When SnS2(0001)/HfS2(0001) is calculated with r²SCAN+rVV10 with HSE06 band edges, the valence band offset (film relative to the substrate) is -0.468 eV and the conduction band offset (film relative to the substrate) is -0.0306 eV.
We ran r²SCAN+rVV10 with HSE06 band edges on RbLaSe2(10-14)/tetragonal PbTiO3(100) and found that its valence band offset (film relative to the substrate) is 1.29 eV and its conduction band offset (film relative to the substrate) is 1.30 eV.
We ran r²SCAN+rVV10 with HSE06 band edges on SrF2(111)/hexagonal MoTe2(0001) and found that its valence band offset (film relative to the substrate) is -4.47 eV and its conduction band offset (film relative to the substrate) is 3.39 eV.
When Fm-3m RbCl(100) on P63/mmc InGaO3(10-12) is calculated with r²SCAN+rVV10 with HSE06 band edges, the valence band offset (film relative to the substrate) is 1.04 eV and the conduction band offset (film relative to the substrate) is 4.03 eV.
When TlSbTe2(10-14)/InAs(110) is calculated with r²SCAN+rVV10 with HSE06 band edges, the valence band offset (film relative to the substrate) is 0.495 eV and the conduction band offset (film relative to the substrate) is 0.315 eV.
When K2O(111)/GaAs(111)B, fit 2 is calculated with r²SCAN+rVV10 with HSE06 band edges, the valence band offset (film relative to the substrate) is -1.08 eV and the conduction band offset (film relative to the substrate) is 0.831 eV.
We ran r²SCAN+rVV10 with HSE06 band edges on cubic ZrO2(111)/Cu2MgSiS4(010) and found that its valence band offset (film relative to the substrate) is -2.50 eV and its conduction band offset (film relative to the substrate) is -0.610 eV.
We ran HSE06 on I-42d MgGeP2(110) on I-42d MgSiAs2(110) (remark: not checked against measurements) and found that its valence band offset (film relative to the substrate) is -0.37 eV and its conduction band offset (film relative to the substrate) is -0.04 eV.